Ac<sub>2</sub>Zn<sub>6</sub>Si<sub>3</sub> (space group #189)
functional: DFT (r2SCAN)
ε″ (interband, 0.5 eV): 20
ε″ (interband, 0.75 eV): 27
ε″ (interband, 1 eV): 30
ε″ (interband, 1.25 eV): 28
ε″ (interband, 1.5 eV): 34
ε″ (interband, 2 eV): 34

Im-3m Na(110) on F-43m TiPtGe(110)
functional: r²SCAN+rVV10
shortest interfacial contact distance: 2.94 angstrom
interface dipole barrier: -1.51 eV

Na<sub>2</sub>Hg<sub>2</sub>IrO<sub>6</sub> (space group #12)
functional: DFT (r2SCAN)
Na-site V<sub>zz</sub>: 0.67 ×10²¹ V/m²
Na-site field-gradient asymmetry parameter: 0.02
magnitude of C<sub>Q</sub>(Na): 1.69 MHz
highest pure quadrupole resonance frequency of sodium: 0.845 MHz

LiAgPuS<sub>3</sub> (space group #11)
functional: DFT (r2SCAN)
electron mass parallel to the b-axis: 6.4 m_0
m<sub>e</sub>*[100]: 36 m_0